First-principles data

Within DFT-r2SCAN, Ca2Ni3Ru3B4 (Cmmm) is found to have a conventional cell volume of 289.9 Å³ and a number of atoms in the cell of 24.

Within PBE+D3, zinc-blende CdS is found to have a conventional cell volume (8 atoms) of 202.5 Å³.

Within r2SCAN+rVV10, TlBr3 (No. 148) is found to have a conventional cell volume (hexagonal axes) of 768.2 Å³ and a number of formula units Z of 6.

LiBa7Ir8F48 (No. 1) was studied in DFT-r2SCAN, where its conventional cell volume equals 913.3 Å³ and its number of formula units Z equals 1.

BaSrMg4In2Ga2 (No. 38) was studied in DFT-PBEsol, where its conventional cell volume equals 524.7 Å³ and its number of formula units Z equals 2.

Cs2NaTaTeSe3 (Cm) was studied in DFT-r2SCAN, where its conventional cell volume equals 602.8 Å³, its number of atoms in the cell equals 16 and its volume per atom equals 37.67 Å³.

Within r2SCAN+rVV10, YGaS3 (No. 160) is found to have a conventional cell volume (hexagonal axes) of 347.4 Å³ and a number of atoms in the cell of 15.

C15 TaCo2 (No. 227) was studied in SevenNet-l3i5 (machine-learned potential), where its conventional cell volume (24 atoms) equals 304.2 Å³.